DFT results

With HSE06 with r2SCAN's spin-orbit shift, we obtain for a bilayer with ZrS2 on top of WTeS a calculated lower sheet's gap of 1.65 eV and a calculated upper sheet's gap of 1.98 eV.
Calculations on a bilayer with In2Se3-oct on top of PtTe2 with HSE06 with r2SCAN's spin-orbit shift (remark: unreliable, as it has next to no gap) yield a calculated lower sheet's gap of 0.646 eV and a calculated upper sheet's gap of 1.504 eV.